Computed values

r2SCAN predicts that TlBS₂ (R3̄m, no. 166) has a nearest-neighbour B–S distance of 1.90 Å and a nearest-neighbour Tl–S distance of 3.05 Å.
r2SCAN+D3(BJ) gives SnPt3S4Se4 (P3m1) (at 1 GPa) a lattice parameter along the a axis of 3.660 Å, a lattice parameter c of 21.08 Å, a theoretical density of 7.797 g/cm³, an average nearest-neighbour interatomic distance of 2.492 Å, a smallest first-neighbour distance of sulfur of 2.409 Å and a maximum distance from S to its first-shell neighbors of 2.570 Å.
r2SCAN gives orthorhombic UB₂C a maximum ρλ over the transport axes of 41.4 ×10⁻¹⁶ Ω m².
r2SCAN with HSE06 band edges gives the point defect V_Ge in type-II clathrate germanium (site 8a: 0.12 0.12 0.12) (remark: In silicon so small a cell misses the pairing of the vacancy's bonds, so +1 comes out stable, which it isn't, and in r2SCAN the levels were 0.4 eV off) a (2+/+) charge transition level above the VBM of 0.40 eV, a (2+/+) charge transition level below the CBM of 1.02 eV, a (+/0) charge transition level above the VBM of 0.50 eV, a (+/0) charge transition level below the CBM of 0.92 eV, a (0/-) charge transition level above the VBM of 1.30 eV and a (0/-) charge transition level below the CBM of 0.11 eV.
HSE06 gives Ca2SnSe3 (P-3m1) a calculated direct band gap of 1.85 eV, a calculated SOC-corrected band gap of 1.79 eV and a calculated direct band gap with SOC of 1.79 eV.
HSE06 predicts that the point defect Nb_Zr in Zr₃SiO₈ (I4̄2m, no. 121) (4d position, fractional coordinates 0, 0.5, 0.25) has a (+/0) charge transition level above the VBM of 3.72 eV, a (+/0) charge transition level below the CBM of 1.94 eV, a (0/-) charge transition level above the VBM of 4.37 eV and a (0/-) charge transition level below the CBM of 1.28 eV.
an estimate of Ce³⁺'s light (r2SCAN+U ΔSCF and a learned potential's force constants, scaled to measurement) predicts that Ba₂LuZrHO₅ (I4mm, no. 107) has an estimated Ce³⁺ 5d→4f emission energy of 1.83 eV.
r2SCAN, from the Fermi surface predicts that CaBeP (P6₃/mmc, no. 194) has a ⟨ω_p⟩ of 4.23 eV.
r2SCAN gives potassium yttrium pentafluoride (Pnma, no. 62) (T = 300 K) a lattice thermal conductivity of 1.3 W/(m K), a κ_lat without phonon-isotope scattering of 1.3 W/(m K), a lattice thermal conductivity including grain-boundary scattering (100 nm grains) of 1.2 W/(m K), a lattice component of thermal diffusivity of 0.56 mm²/s, a constant-volume heat capacity of 2.34 MJ/(m³ K) and an anharmonic phonon line width in % of frequency (heat-capacity-weighted average) of 5.0.
r2SCAN gives AuSiP (R3m, no. 160) a formation energy per atom of -0.24 eV atom⁻¹.
r2SCAN gives K₂FeRuS₆ (R3m, no. 160) a theoretical density of 3.209 g/cm³, an average nearest-neighbour interatomic distance of 2.443 Å, a lattice parameter along the a axis of 6.205 Å, a lattice parameter c of 19.91 Å, a mean bond length at the Ru site for 6-fold coordination of 2.319 Å and a mean bond length at the Fe site for 6-fold coordination of 2.237 Å.
r2SCAN with HSE06 band edges gives the point defect As_Si in diamond cubic silicon (in the growth regime where the defect forms most readily) (remark: further charges may be stable) a defect formation energy at the valence band maximum (q = +1) of -0.24 eV and a defect formation energy at the valence band maximum (q = 0) of 0.88 eV.
r2SCAN gives AcGaAlH (P3m1, no. 156) an electric field gradient V_zz at Al of 2.08 ×10²¹ V/m², a quadrupole asymmetry parameter for aluminum of 0.00, an Al quadrupolar coupling magnitude of 7.37 MHz, a frequency of the uppermost Al NQR line of 2.21 MHz, an electric field gradient V_zz at H of 0.177 ×10²¹ V/m² and a quadrupole asymmetry parameter for hydrogen of 0.00.
HSE06 predicts that CaCuO2 (P4/mmm) (+2% biaxial strain in the (100) plane) has a lowest Γ-point phonon frequency excluding acoustic modes (imaginary reported as negative) of 127.2 1/cm.
r2SCAN gives CaNi2Sn2 (C2/m) a nearest-neighbour Ni–Sn distance of 2.52 Å and a nearest-neighbour Ca–Ni distance of 2.99 Å.
r2SCAN+U predicts that lithium iron silicate (Pmn2₁, no. 31) has a stiffness coefficient c11 of 245 GPa, a stiffness coefficient c12 of 75.4 GPa, a stiffness coefficient c13 of 73.1 GPa, a stiffness coefficient c22 of 142 GPa, a stiffness coefficient c23 of 47.4 GPa and a stiffness coefficient c33 of 147 GPa.
r2SCAN+rVV10 with HSE06 band edges gives the point defect Al_Zn in zinc-blende ZnTe (in the growth regime where the defect forms most readily) a defect formation energy at the valence band maximum (q = +1) of -0.84 eV and a defect formation energy at the valence band maximum (q = -1) of 3.52 eV.
r2SCAN gives Pd₄Au₃In (I4/mmm, no. 139) an electron-phonon coupling strength of 0.08, a relative contribution of the three lowest phonon branches to λ of 25 %, a superconducting T_c of 0.00 K, an anisotropic T_c of 0.00 K, a Sommerfeld constant γ including the electron-phonon factor (1 + λ) of 3.6 mJ/(K² mol of formula units) and a density of states at the Fermi level for both spins of 0.18 per eV per atom.
r2SCAN+rVV10 with HSE06 band edges gives the Te(101̄0)/La₂Hf₂O₇(110) interface a VBO (Te − La₂Hf₂O₇) of 2.04 eV and a CBO (Te − La₂Hf₂O₇) of -3.46 eV.
PET-OMAD-S (machine-learned potential) gives In2Al3AsP4 (R3m) a K_0 of 72 GPa.
r2SCAN+rVV10 predicts that ZnInAlTe₄ (I4̄, no. 82) has a DOS effective mass m_d* of the conduction band of 0.33 m₀, an effective conduction band density of states (300 K) of 4.8e+18 per cm³, an energy separation between the two lowest conduction bands of 0.87 eV, a valence-band hole effective mass of 0.57 m₀, a DOS effective mass m*_DOS (holes) of 1.3 m₀ and an effective density of states for holes at T = 300 K of 3.5e+19 per cm³.
r2SCAN predicts that YMgSi (P-62m) has a net magnetic moment μ of 0.29 Bohr magnetons per atom.
r2SCAN gives the (112̄0) face of magnesium hafnate (R3c, no. 161) an E_surf of 1.81 J/m2.
r2SCAN+D3(BJ) predicts that SnPtO₄ (Cmmm, no. 65) has an atomic volume of 11.4 Å³ per atom.
r2SCAN+U predicts that RbVF₄·2H₂O (C2/c, no. 15) has a stiffness coefficient c11 of 53.6 GPa, a stiffness coefficient c12 of 20.5 GPa, a stiffness coefficient c13 of 24.7 GPa, a stiffness coefficient c22 of 32.8 GPa, a stiffness coefficient c23 of 12.0 GPa and a stiffness coefficient c33 of 39.6 GPa.
r2SCAN+rVV10, from the optical spectrum predicts that TaW (Cmmm, no. 65) has a free-carrier plasma energy of 7.83 eV.
r2SCAN + spin-orbit coupling predicts that holes in YOF (Pnma) has a Seebeck coefficient S at T = 900 K and doping concentration 1e+18 cm⁻³ of 865 uV/K, a Seebeck coefficient S at T = 900 K and doping concentration 1e+19 cm⁻³ of 667 uV/K, a Seebeck coefficient S at T = 900 K and doping concentration 1e+20 cm⁻³ of 469 uV/K and a Seebeck coefficient S at T = 900 K and doping concentration 1e+21 cm⁻³ of 274 uV/K.
r2SCAN predicts that V₃Ni₄As₄ (Pm, no. 6) has a stiffness coefficient c44 of 80.0 GPa, a stiffness coefficient c55 of 71.6 GPa, a stiffness coefficient c66 of 71.0 GPa, a stiffness coefficient c15 of 0.4 GPa, a stiffness coefficient c25 of 0.8 GPa and a stiffness coefficient c35 of 4.6 GPa.
r2SCAN with HSE06 band edges gives the point defect Baᵢ in barium tetratitanate (Pmmn, no. 59) (remark: further charges may be stable) a 300 K emission peak width (FWHM) for capture of a VBM hole by the +1 charge state of 0.61 eV.
r2SCAN predicts that InB₃N₄ (Amm2, no. 38) ((010) biaxial strain, ε = -0.75%) has an atomic volume of 9.7 Å³ per atom.
r2SCAN, from the Fermi surface predicts that Ta₃C₂S₂ (R3̄m, no. 166) has a ⟨ω_p⟩ of 3.01 eV.
r2SCAN+rVV10 predicts that amorphous Al₂O₃/Ta₂O₅-doped HfO₂ (13.5 mol% Al₂O₃ and 4.1 mol% Ta₂O₅) (remark: a learned potential made the glass) has a minimum thermal conductivity at 300 K (Cahill-Pohl model) of 0.96 W/(m K), a high-temperature amorphous limit of thermal conductivity (Cahill–Pohl) of 1.1 W/(m K), a longitudinal acoustic velocity of 4.95 km s⁻¹ and a shear wave velocity of 2.64 km s⁻¹.